Simulation summary

According to r2SCAN+rVV10, CdCa2I6 (space group #12) has a computed minimum vertical band gap in the presence of SOC of 2.60 eV.

At the HSE06 level, PmBiO2Br2 (space group P4mm) (remark: 4f levels left out) shows a computed smallest direct gap of 3.55 eV.

At the r2SCAN+rVV10 level, ScAs(100)/MnO(100) (remark: this method failed a lab check: work of separation) shows a separation work of 0.890 J/m^2.

According to r2SCAN, Cr2K3RbO8 (space group #164) has an in-plane electron effective mass m*_ab of 5.9 m_0 and an electron effective mass along c of 10 m_0.

According to PBEsol, AuWTi (space group #164) has an average volume per atom of 16 Å^3/atom.

At the r2SCAN level, Nb11O13 (space group #123) shows an average volume per atom of 12 Å^3/atom.

According to r2SCAN, GaIn4Pd (space group #141) has an unscreened plasma frequency of 6.28 eV, an rms electron group velocity at E_F of 10.4 ×10⁵ m/s, a λ × ρ_0 of 13.5 ×10⁻¹⁶ Ω m², a lowest Drude plasma frequency of 6.16 eV, a maximum Drude plasma frequency of 6.34 eV and a ρ × λ (best axis) of 13.1 ×10⁻¹⁶ Ω m².

At the r2SCAN level, U2PH2S (space group P-3m1) shows a λ at the reflectance dip of 630 nm and a R_min at the reflectivity dip of 24 %.

According to r2SCAN+rVV10, K3AlP2 (space group P-1) has a B/G of 2.03, a longitudinal speed of sound of 4.31 km/s, a shear wave velocity of 2.35 km/s, a Debye-averaged speed of sound of 2.62 km/s, a Debye temperature of 254 K and a minimum lattice thermal conductivity of 0.53 W/m·K.

According to PBEsol on HSE06 bands, holes in monoclinic ZrO2 (space group P21/c) has a drift mobility at 300 K of 5.9 cm²/Vs, a weighted mobility (T = 300 K) of 40 cm²/Vs, a diffusivity at 300 K of 0.15 cm²/s, a τ_m(300 K) of 8.3 fs, a percentage of resistivity due to acoustic-phonon scattering, rounded to the nearest 5 percent of 10 and a conductivity mass (300 K) of 2.5 m_0.

According to TPSS, CuAu I (+1.6% uniaxial strain along [110]) (remark: doubtful) has a mean carrier speed at the Fermi energy of 9.866 10⁵ m/s.

According to r2SCAN+rVV10, C12H8AgN3O5 (space group #2) has a principal EFG component V_zz at the Ag site of 11.8 ×10²¹ V/m² and an electric field gradient asymmetry η at the silver nucleus of 0.82.